Calculated properties

Compound & Space group & Method & Density [g/cm³] & Energy above competing phases [meV/atom] & Cohesive energy [eV/atom] \\
\hline
tetragonal KLiS & P4/nmm & r²SCAN & 2.01 & -41 & 3.22 \\